First-principles data

At the r²SCAN level, TiP (space group P63/mmc) shows a formation energy of -1.31 eV per atom. Experiment gives it a formation enthalpy of -283 kJ/mol (hexagonal, 298 K).
At the HSE level, Sm4Fe3GeO12 (space group P-1) shows a formation energy of -2.70 eV per atom.
At the r²SCAN level, Nb2TiCoS6 (space group P6_322) shows a formation energy of -1.22 eV per atom.
At the r²SCAN level, Na4Cu3MnO10(O2) (space group P1) shows a formation energy of -1.10 eV per atom.